Simulation summary

W2Ru2CN (space group Pm) / LDA / volume of the conventional unit cell (Z = 1): 67.88 Å³
YZrMn2C2 (space group P-4m2) / r2SCAN+rVV10 / cell volume V (6 atoms): 91.68 Å³ / volume per atom: 15.28 Å³
B2 PdCu / AM05 / cell volume V: 25.83 Å³ / number of formula units Z: 1 / volume per atom: 12.92 Å³
NbMo3 (space group Immm) / optPBE-vdW / volume of the conventional unit cell: 131.1 Å³ / number of atoms in the cell: 8
Mo3WS8 (space group P-6m2) / GFN1-xTB (tight binding) (remark: doubtful: it relaxed to a cell whose proportions differ from the given one's by over 8%) / unit-cell volume: 210.7 Å³ / number of formula units Z: 1
Mn3MoRu2 (space group P4/mmm) / GGA-PBEsol (remark: doubtful) / unit cell volume: 77.63 Å³ / number of formula units Z: 1
LiAgBeSiTe4 (space group I-4) / r2SCAN+rVV10 / volume of the conventional unit cell (16 atoms): 435.0 Å³
Cu2ZnPbS4 (space group I-42m) / r²SCAN / volume of the unit cell (16 atoms): 330.2 Å³
CdZn3 (space group Pmm2) / GGA-PBE / unit cell volume: 69.02 Å³ / number of atoms in the cell: 4
ZrZnAl2 (space group P42/mmc) / r²SCAN / unit cell volume: 133.6 Å³ / number of atoms in the cell: 8
ZrTiNi6 (space group P63/mmc) / r²SCAN / unit cell volume: 193.8 Å³ / number of atoms in the cell: 16
TiGa3N4 (space group Pm-3m) / GGA-PBE / cell volume: 79.68 Å³ / number of formula units Z: 1